Q: What does PET-MAD-S 1.6 (machine-learned potential) give for PbSi3Ge4 [P-43m, no. 215]?
A: The unit cell volume (8 atoms) is 189.6 Å³.

Task: estimate the optB88-vdW result for ZnCdCs2F6 [Fm-3m, no. 225].
Answer: cell volume V 671.7 Å³, number of formula units Z 4 and volume per atom 16.79 Å³

Task: estimate the PBEsol result for MoZr4N4 [I4/m, no. 87].
Answer: volume of the conventional unit cell (18 atoms) 224.3 Å³ and volume per atom 12.46 Å³

Task: estimate the SevenNet-0 (machine-learned potential) result for PbSnSe2 [R-3m].
Answer: volume of the conventional unit cell (hexagonal axes, 12 atoms) 347.9 Å³ and volume per atom 28.99 Å³

Task: estimate the r2SCAN result for Al3PtMg [Pnma, no. 62].
Answer: unit-cell volume (20 atoms) 354.6 Å³

Task: estimate the CHGNet 0.3.0 (machine-learned potential) result for L12 PtFe3 [Pm-3m, no. 221].
Answer: conventional cell volume 52.00 Å³, number of atoms in the cell 4 and volume per atom 13.00 Å³

Task: estimate the r2SCAN+rVV10 result for BaTeSe [Cc].
Answer: volume of the conventional unit cell 442.1 Å³ and number of atoms in the cell 12

Task: estimate the HSE06 result for TiPdS2 [P-6m2].
Answer: unit cell volume 71.09 Å³, number of atoms in the cell 4 and volume per atom 17.77 Å³

Task: estimate the PBEsol result for ScYN2 [P4/mmm, no. 123].
Answer: cell volume 51.34 Å³ and number of formula units Z 1

Q: What does r2SCAN+D3(BJ) give for Sn2Ga3IrScY2 [Amm2, no. 38]?
A: The unit cell volume is 371.8 Å³ and the number of atoms in the cell is 18.

Q: What does SOGGA give for Sn3Ge2 [Imma]?
A: The unit cell volume is 589.2 Å³, the number of formula units Z is 4 and the volume per atom is 29.46 Å³.

Task: estimate the PET-MAD-S 1.6+D3(BJ) (machine-learned potential) result for Bi2PoSe2 [R3m, no. 160].
Answer: unit cell volume (hexagonal axes) 463.8 Å³ and number of formula units Z 3

Q: What does PBEsol give for Ti2O [P42/mnm]?
A: The unit-cell volume (Z = 2) is 71.77 Å³.

Task: estimate the optB88-vdW result for CuBaTeF [P4/nmm, no. 129].
Answer: unit cell volume (Z = 2) 184.4 Å³ and volume per atom 23.05 Å³

Task: estimate the r2SCAN+rVV10 result for Si3Ge2Sn [I-4m2, no. 119].
Answer: volume of the conventional unit cell 275.8 Å³ and number of atoms in the cell 12

Task: estimate the PET-MAD-S 1.6 (machine-learned potential) result for MoNbS3 [P2_1/m, no. 11].
Answer: conventional cell volume 174.2 Å³ and number of atoms in the cell 10